[r2SCAN+U] calcium manganite (space group Pnma): mean free path at which the normalized cumulative κph reaches 0.5 at room temperature in r²SCAN+U BTE calculations = 40.5 nm, four-phonon scattering fraction for heat-carrying modes at room temperature from the Boltzmann transport equation with r2SCAN+U = 7.0 %, Δκ_lat/κ_lat on full isotopic enrichment of every element (r2SCAN+U, 300 K) = 0.61 %